First-principles data

According to r2SCAN+rVV10, orthorhombic Ti20S21 (Imm2, orthorhombic) has an exfoliation energy (E_exf) of 38.9 meV/Å² and a non-dispersion part of the exfoliation energy of 13.8 meV/Å².
According to r²SCAN, hexagonal Lu2CBi (P63/mmc, hexagonal) has a modulus of rigidity of 53 GPa and a Young's modulus E of 133 GPa.